Simulation summary

- Cr3Si-type V3Ni, dilute solid solution of silicon: r²SCAN (remark: it replaces Ni; with a chemical potential of -0.68 eV for the replaced atom) solution energy relative to the elemental solute -2.05 eV
- orthorhombic VNiP (space group Pnma), dilute solid solution of chromium: r²SCAN (remark: it replaces V; with a chemical potential of -1.41 eV for the replaced atom) solution energy relative to the elemental solute -0.69 eV